Computed values

Formula & Symmetry & Method & Remark & Result \\
\hline
SrCu & Pm-3m & r2SCAN+rVV10 & - & unit cell volume (Z = 1) 51.64 Å³ \\
cubic BiNb$_{6}$Sb & Pm$\bar{3}$, #200 & r2SCAN & - & volume of the unit cell 150.1 Å³; number of atoms in the cell 8 \\
γ′-Co$_{3}$Ti & - & r2SCAN & doubtful & unit cell volume 46.09 Å³; number of formula units Z 1 \\
orthorhombic NiFeMn$_{2}$ & Pmm2, #25 & LAK & - & volume of the unit cell 42.67 Å³; number of formula units Z 1 \\